Calculated properties

| Formula | Symmetry | Functional | Exfoliation energy [meV/Å²] |
|---|---|---|---|
| trigonal EuGeBr | No. 164 | r²SCAN+rVV10 | 12.9 |